- Cu<sub>6</sub>AuGe (P-6m2): DFT-r2SCAN Cu 3d PDOS at E<sub>F</sub> (states/eV/Cu atom) 0.11, Au 5d PDOS at E<sub>F</sub> (states/eV/Au atom) 0.083, Ge 4s PDOS at E<sub>F</sub> (states/eV/Ge atom) 0.083, Ge 4p PDOS at E<sub>F</sub> (states/eV/Ge atom) 0.48
- ZrTeSe<sub>2</sub> (Pnma): DFT-HSE06 calculated band gap E<sub>g</sub> 0.62 eV
- W<sub>3</sub>Tl deposited on a-SiO<sub>2</sub>: r2SCAN with HSE06 band edges (remark: a learned potential made the glass; doubtful) φ<sub>Bp</sub> 5.13 eV
- Cs<sub>4</sub>ClI<sub>3</sub> (Cmmm): DFT-HSE06 calculated largest eigenvalue gap in the neighborhood of the Fermi level 4.809 eV, calculated energy separation between the highest filled and lowest empty states 4.809 eV
- Hf<sub>2</sub>PdIn (P4/mmm): PBEsol+DMFT maximum PM-phase persistent d-shell moment 0.017 μ_B, largest unscreened (instantaneous) d-shell local moment 0.821 μ_B, ratio of the quasiparticle effective mass to the band mass 1.006
- ZrSi2-type hafnium digermanide, +1.5% biaxial (001) strain at constant perpendicular cell length: PET-MAD-S 1.6 (machine-learned potential) E(ε) − E(0) 5.605 meV atom⁻¹, average in-plane stress (σ<sub>xx</sub> + σ<sub>yy</sub>)/2 (tensile > 0) 3.277 GPa
- AgAl<sub>5</sub>S<sub>8</sub> (F-43m): DFT-r2SCAN electric field gradient V<sub>zz</sub> at Ag 0.00 ×10²¹ V/m²
- PdAl<sub>2</sub> (Fm-3m), zirconium-for-aluminum substitution (ZrAl), substitution level 1/16: DFT-PBEsol substitution energy 0.77 eV
- double perovskite NaLa<sub>2</sub>IrO<sub>6</sub>, T/K = 600: DFT-r2SCAN third-order anharmonic force in classically sampled thermal configurations as a percent of the harmonic force 24, percentage share of four-phonon interactions in the scattering of heat-conducting phonons 9, coherence contribution to lattice thermal conductivity in percent 25
- Mg<sub>2</sub>SO (Cmmm), +5.4% shear, axes [010] and [100]: PBE0 calculated direct band gap 3.979 eV
- SnGeS<sub>2</sub>Se<sub>2</sub> (P3m1): r2SCAN+D3(BJ) lattice parameter a 3.626 angstrom, unit-cell parameter c 12.09 angstrom
- Al<sub>2</sub>GeSe (I-42d): at 0 K, r2SCAN+rVV10 largest clamped electro-optic coefficient 2.39 pm/V, maximum clamped electro-optic figure of merit n³r 66.4 pm/V, best-direction ratio of clamped n³r to the dielectric constant along the field 5.49 pm/V
- Ti3TaIn2 (P-3m1): DFT-r2SCAN electric field gradient V<sub>zz</sub> at Ta -3.39 ×10²¹ V/m², Ta-site field-gradient asymmetry parameter 0.00, Ta NQCC (absolute value) 260 MHz, max. NQR freq. (Ta) 55.6 MHz, electric field gradient V<sub>zz</sub> at In 2.07 ×10²¹ V/m², In-site field-gradient asymmetry parameter 0.00
- K<sub>2</sub>NaTlO<sub>3</sub> (P2<sub>1</sub>/c), (001) surface, 2 O termination above NaTl: DFT-r2SCAN surface energy σ 0.47 J/m^2
- Ca<sub>4</sub>MgAl<sub>10</sub>C<sub>10</sub> (P3m1): DFT-r2SCAN formation enthalpy -0.25 eV/atom
- YCoAl<sub>4</sub> (Cmcm): PET-OMat-S (machine-learned potential) polycrystalline shear modulus in the Voigt-Reuss-Hill approximation 56.78 GPa, E<sub>VRH</sub> 140.8 GPa, polycrystalline Poisson's ratio ν (Hill average) 0.240, aggregate compressional wave velocity V<sub>P</sub> 6.363 km s⁻¹, aggregate shear-wave velocity V<sub>S</sub> 3.720 km s⁻¹, Debye characteristic temperature from elastic data 475.3 K